Compound & Symmetry & Theory & Vibrational entropy at 298 K by r2SCAN+U [J/(mol K)] & Lowest phonon among the waves that double the cell (negative if imaginary) by r2SCAN+U [cm⁻¹] & Ratio of the lowest phonon gap's upper edge to its lower (1 if there is no gap) by r2SCAN+U & Highest phonon at Γ without the LO shift by r2SCAN+U [cm⁻¹] & Most imaginary phonon (negative, or 0 if there is none) by r2SCAN+U [cm⁻¹] & Lowest optical phonon at Γ (negative if imaginary) by r2SCAN+U [cm⁻¹] \\
\hline
Sr2MnO4 & I4/mmm & harmonic phonons (r2SCAN+U, with PBE+U's Born charges) & 145.6 & 73 & 1 & 531 & 0 & 132 \\
ZnCrF$_6$ & R$\bar{3}$ & harmonic phonons (r2SCAN+U, with PBE+U's Born charges) & 183.2 & 66 & 1.04 & 643 & 0 & 127 \\